Simulation summary

DFT (r2SCAN) gives TiSn3S8 (R-3m) a unit cell volume (hexagonal axes, Z = 3) of 822.8 Å³.
PET-MAD-S 1.6 (machine-learned potential) gives alpha-PbO2-type SnO2 (Pbcn) a cell volume V (12 atoms) of 142.5 Å³.
DFT (r2SCAN) predicts that NaCm(SeO4)2 (P-1) has a unit cell volume of 334.1 Å³, a number of atoms in the cell of 24 and a volume per atom of 13.92 Å³.
PET-OMat-S (machine-learned potential) gives Hf2Ga6C (Fm-3m) a cell volume V of 596.3 Å³ and a number of formula units Z of 4.
DFT (r2SCAN) predicts that Nb2CH2 (Fdd2) has a volume of the conventional unit cell (Z = 8) of 372.4 Å³.
DFT (r2SCAN) gives Y10RuIn3 (P63/mmc) a unit-cell volume (28 atoms) of 808.1 Å³ and a volume per atom of 28.86 Å³.
DFT (PBEsol) predicts that HfMgTi2Sb2 (I4mm) has a volume of the conventional unit cell of 246.2 Å³ and a number of atoms in the cell of 12.
DFT (PBEsol) predicts that Hg4Mg2SeTe5 (Cm) has a cell volume V (24 atoms) of 790.9 Å³.
DFT (PBEsol) predicts that Pb3Hf2SnO9 (Pm) (remark: doubtful: it relaxed to a cell whose proportions differ from the given one's by over 8%) has a cell volume V of 209.5 Å³ and a number of atoms in the cell of 15.
DFT (r2SCAN) predicts that CsLiTiO3 (Cmcm) has a volume of the unit cell (24 atoms) of 406.3 Å³.
PET-MAD-S 1.6 (machine-learned potential) gives LiCu4PSb2 (P4/mmm) a volume of the unit cell (8 atoms) of 164.7 Å³.
rev-vdW-DF2 gives WTiSe2Te2 (P3m1) a unit cell volume (Z = 1) of 142.3 Å³.
r²SCAN+rVV10 gives Tl2HfSeS2 (P21/m) a cell volume V of 310.9 Å³, a number of formula units Z of 2 and a volume per atom of 25.91 Å³.
DFT (PBE) gives HoNiBC (P4/nmm) a volume of the unit cell of 96.00 Å³ and a number of atoms in the cell of 8.
DFT (r2SCAN) predicts that Ba2Sn (Fm-3m) has a unit cell volume of 598.1 Å³ and a number of formula units Z of 4.
DFT (r2SCAN) predicts that LaMgPO (R-3m) has a unit-cell volume (hexagonal axes, Z = 6) of 475.1 Å³.